First-principles data

* Li2BaSiO4 (I-42m, No. 121), lattice parameters set to Li2BaGeO4 values: MACE-MPA-0 (machine-learned potential) bulk modulus 62 GPa
* HfTi5Mo2Ga4 intermetallic (C2/m, No. 12), +1.6% biaxial strain parallel to (001): HSE06 DOS near EF (about ±0.4 eV) 0.354 states/eV per atom, E_strained − E_unstrained 7.282 meV/atom, mean in-plane stress (negative in compression) 4.386 GPa